First-principles data

| compound | space group | theory | result | expt. |
|---|---|---|---|---|
| monoclinic RbLiMoO4 (rubidium lithium molybdenum oxide) | Cc | DFT (r2SCAN) | formation energy relative to the convex hull 0.0 meV/atom; cohesion energy 5.07 eV/atom; crystal density 3.25 g/cm³ | - |
| orthorhombic Ag2BiAlS4 (silver bismuth aluminum sulfide) | Pmn21 | DFT (r2SCAN) | formation energy relative to the convex hull 56 meV/atom; cohesion energy 3.49 eV/atom; crystal density 5.04 g/cm³; formation energy with SOC -0.524 eV/atom | - |
| monoclinic Ba2Mn2S5 (barium manganese sulfide) | C2/m | DFT (r2SCAN) | formation energy relative to the convex hull 85 meV/atom; cohesion energy 4.36 eV/atom; crystal density 4.12 g/cm³ | - |
| triclinic Cs2Mg(H2P2O7)2·2H2O | P-1 | DFT (r2SCAN) | formation energy relative to the convex hull 0.0 meV/atom; cohesion energy 4.59 eV/atom; crystal density 2.89 g/cm³ | - |
| monoclinic CsAgTiTe3 (cesium silver titanium telluride) | P21/m | r2SCAN+rVV10 | formation energy relative to the convex hull 36 meV/atom; cohesion energy 3.55 eV/atom; crystal density 5.83 g/cm³; formation energy with SOC -0.818 eV/atom | - |
| rhombohedral TlSrSeCl | R3m | r2SCAN+rVV10 | formation energy relative to the convex hull 47 meV/atom; cohesion energy 3.89 eV/atom; crystal density 5.27 g/cm³; formation energy with SOC -1.776 eV/atom | - |
| orthorhombic Ba2SnSe3F2 | Pnma | r2SCAN+rVV10 | formation energy relative to the convex hull 0.0 meV/atom; cohesion energy 4.66 eV/atom; crystal density 5.48 g/cm³; formation energy with SOC -2.431 eV/atom | - |
| rhombohedral CdIn6Br8 (cadmium indium bromide) | R-3 | r2SCAN+rVV10 | formation energy relative to the convex hull 45 meV/atom; cohesion energy 2.70 eV/atom; crystal density 4.75 g/cm³ | - |
| monoclinic CaVF7 (calcium vanadium fluoride) | P21/m | DFT (r2SCAN) | formation energy relative to the convex hull 83 meV/atom; cohesion energy 4.73 eV/atom; crystal density 3.44 g/cm³ | - |
| Na2SO4-II | - | DFT (r2SCAN) | formation energy relative to the convex hull 6 meV/atom; cohesion energy 4.32 eV/atom; crystal density 2.73 g/cm³ | Na2SO4 (Fddd): cohesive energy 2877.2 kJ/mol (298 K); Na2SO4 (thenardite, Fddd): density 2.66 g/cm³ |
| orthorhombic GaSBr | Pca21 | r2SCAN+rVV10 | formation energy relative to the convex hull 0.0 meV/atom; cohesion energy 3.41 eV/atom; crystal density 3.87 g/cm³ | - |
| monoclinic K2AgLaBr6 (potassium silver lanthanum bromide) | P21/c | r2SCAN+rVV10 | formation energy relative to the convex hull 52 meV/atom; cohesion energy 3.59 eV/atom; crystal density 4.08 g/cm³ | - |